Calculated properties

crystal; space group; system; functional; remark; result; expt.
Zr2TiSe4; C2/m; -; r2SCAN; -; "Zr 4d partial density of states at the Fermi level per eV per Zr atom 0.78; Ti 3d partial density of states at the Fermi level per eV per Ti atom 0.68; Se 4p partial density of states at the Fermi level per eV per Se atom 0.074"; -
Sc3IrIn3Sn2; P-62m; -; r2SCAN; -; "d_NN(Ir–In) 2.76 angstrom; d_NN(Sc–Ir) 2.81 angstrom; d_NN(In–Sn) 2.86 angstrom"; -
Sc2Ti4O11; C2/c; -; r2SCAN; -; E_form -3.5 eV per atom; -
Sr2Pd3Au; R-3m; -; r2SCAN; -; "real permittivity ε′ at 633 nm -2.8; ε″(633 nm) 23"; -
BaZnNiF7; P2_1/c; -; r2SCAN+U; -; "energy above the ground-state hull 14 meV per atom; theoretical density 5.15 g/cm³"; -
MgZrCu3; Cmcm; -; r2SCAN; -; "unscreened plasma energy of the conduction electrons 4.33 eV; minimum unscreened plasma energy over polarizations 3.74 eV; position of the lowest plasmon resonance 13.37 eV; Q_LSP (−ε′/ε″) at 633 nm 0.68; solar-weighted absorptance of an optically thick sample 31 %; visible transmittance T_vis at a film thickness of 10 nm 22 %"; -
TiNiSi-type TiPtGe; -; conduction-band electrons; HSE06 + spin-orbit coupling; -; "S at carrier concentration 1e+18 cm⁻³ and T = 900 K -1 μV/K; S at carrier concentration 1e+19 cm⁻³ and T = 900 K -2 μV/K; S at carrier concentration 1e+20 cm⁻³ and T = 900 K -14 μV/K; S at carrier concentration 1e+21 cm⁻³ and T = 900 K -61 μV/K"; -
Ca4IrZn; C2/c; 193Ir Mössbauer spectrum; r2SCAN; -; Ir isomer shift relative to Ir metal 1.74 mm/s; -
BaCu10P4; C2/m; -; r2SCAN; -; bulk modulus B_0 104 GPa; -
CuAlTe2; I-42d; -; LDA; -; volume per atom 26 Å^3/atom; -
Cu3TaSe2S2; Cmm2; electrons; r2SCAN + spin-orbit coupling; -; "S at carrier concentration 1e+18 cm⁻³ and T = 300 K -630 μV/K; S at carrier concentration 1e+19 cm⁻³ and T = 300 K -432 μV/K; S at carrier concentration 1e+20 cm⁻³ and T = 300 K -240 μV/K; S at carrier concentration 1e+21 cm⁻³ and T = 300 K -80 μV/K"; -
PuGe2; I41/amd; -; r2SCAN; -; "unscreened plasma frequency 2.43 eV; rms Fermi velocity ⟨v_F²⟩^(1/2) 2.84 ×10⁵ m/s; ρλ 26.3 ×10⁻¹⁶ Ω m²; minimum plasma frequency 1.93 eV; maximum plasma frequency 3.20 eV; ρ_0λ along the best axis 16.3 ×10⁻¹⁶ Ω m²"; -
MgMn3Pd4; Fmmm; -; r2SCAN; -; ρλ along the worst axis 37.7 ×10⁻¹⁶ Ω m²; -
CoSi; Immm; on the lattice of RuSi; HSE06; doubtful: differences from other cells or methods may come from unequal k-meshes, smearings or other settings; frequency of the lowest Γ-point optical mode (negative values denote imaginary frequencies) -712.2 1/cm; -
TaNbC2; Pmmn; -; LDA; -; volume per atom 11 Å^3/atom; -
Sr4SbP2; I-42d; -; r2SCAN+rVV10; -; "unscreened plasma frequency 1.69 eV; rms Fermi velocity ⟨v_F²⟩^(1/2) 1.87 ×10⁵ m/s; ρλ 37.1 ×10⁻¹⁶ Ω m²; minimum plasma frequency 1.64 eV; maximum plasma frequency 1.71 eV; ρ_0λ along the best axis 36.4 ×10⁻¹⁶ Ω m²"; -
La3Pd4Ga7; C2/m; -; r2SCAN; -; "reflectivity for light of wavelength 450 nm 55 %; reflectivity for light of wavelength 550 nm 62 %; reflectivity for light of wavelength 633 nm 65 %; reflectivity for light of wavelength 650 nm 65 %"; -
HfZrTiPd4As4; Pm; -; r2SCAN; -; volume per atom 18 Å^3/atom; -
Zr6NiZn5; Immm; -; r2SCAN; -; net spin moment 0.2 Bohr magnetons per atom; -
Sr10Co2Fe3Mo5O30; P-1; -; HSE06; -; computed band gap 1.2 eV; -
Sc2Ti3N4; P-3m1; +2% biaxial strain in the (0001) plane, other dimensions held; SCAN; -; N(E) within ~0.2 eV of E_F 0.423 states/eV per atom; -
HfPdCuGa; F-43m; Mo(Hf), 1/8 substitution; r2SCAN+SOC; -; substitution energy E_sub 2.3 eV; -
W2MoAl; P4_2/mmc; -; r2SCAN; -; "interband part of Im ε(ω) at a photon energy of 3 eV 23; interband part of Im ε(ω) at a photon energy of 5 eV 17"; -
Sr4PtAg; P4/mmm; -; r2SCAN; -; "Pt 5d orbital occupancy per atom 9.6; occupied Pt 5d band centre relative to E_F -3.01 eV; Ag 4d orbital occupancy per atom 9.9; occupied Ag 4d band centre relative to E_F -5.29 eV"; -
BaZn2GaP; I4mm; -; r2SCAN; -; DOS(E_F) 0.16 per eV per atom; -
KAuC2; P4/mmm; -; PBEsol; -; E_form 0.3 eV per atom; -
LaFeGa; C2/m; -; r2SCAN; -; "unscreened plasma frequency 2.69 eV; rms Fermi velocity ⟨v_F²⟩^(1/2) 3.49 ×10⁵ m/s; ρλ 25.7 ×10⁻¹⁶ Ω m²; minimum plasma frequency 2.41 eV; maximum plasma frequency 2.84 eV; ρ_0λ along the best axis 23.2 ×10⁻¹⁶ Ω m²"; -
Cs6RbSiAs7S15; P1; -; r2SCAN+rVV10; -; E_form -0.8 eV per atom; -
wurtzite MgSe; -; -0.75% axial strain in the [1-100] direction; GW (G₀W₀@PBE); -; computed band gap 4.2 eV; unstrained MgSe (zincblende, F-43m): band gap = 4.0 eV
Y3RuIr2In2Sn; Amm2; -; r2SCAN; -; "In 5s orbital occupancy per atom 1.1; occupied In 5s band centre relative to E_F -6.02 eV; In 5p orbital occupancy per atom 2.1; occupied In 5p band centre relative to E_F -2.75 eV; Sn 5s orbital occupancy per atom 1.3; occupied Sn 5s band centre relative to E_F -8.04 eV"; -
Mg3Cu2Zn; P4/mmm; -; r2SCAN; -; "CIELAB lightness L* 95; a* (CIELAB colour) -1; b* value 3; CIELAB chroma C* 3"; -
LiSr3AlSb2Se2; R3m; -; r2SCAN+rVV10; -; volume per atom 29 Å^3/atom; -